Computed values

We ran DFT-HSE06 on InO(NO3) (I-4) (carriers: electrons) and found that its electron mass in HSE06, in the lightest direction is 0.44 mₑ, its electron mass in HSE06, in the heaviest direction is 1.04 mₑ, its density-of-states mass of the electrons in HSE06 is 0.74 mₑ, its assured density-of-states mass of the electrons in HSE06 is 0.74 mₑ, its complexity factor of the electrons in HSE06 is 1.1 and its assured complexity factor of the electrons in HSE06 is 1.1.
When ZnRe2N4 (P6_3/mmc) (carriers: electrons) is calculated with DFT-HSE06, the electron mass in HSE06, in the lightest direction is 0.26 mₑ, the assured density-of-states mass of the electrons in HSE06 is 1.73 mₑ, the complexity factor of the electrons in HSE06 is 9.2, the assured complexity factor of the electrons in HSE06 is 9.2, the least vertical distance from the electrons' band to the next, near its edge, in HSE06 is 0.02 eV and the least vertical distance from the electrons' band to the next, near its edge, in HSE06, up to 5 eV is 0.02 eV.